Crystal	Space group	Method	Splitting between the lowest and next conduction bands at the conduction band minimum [eV]	Closest approach in energy of the top valence band to the next lower band around the VBM [eV]	Smallest principal effective mass of holes [m0]	Highest hole effective mass in any crystal direction [m0]	Absolute VBM offset between spin channels [eV]	VB1–VB2 splitting at the VBM [eV]
AcBr₃	R3̄c	DFT (r2SCAN)	0.30	0.00	4.56	5.80	0.00	0.07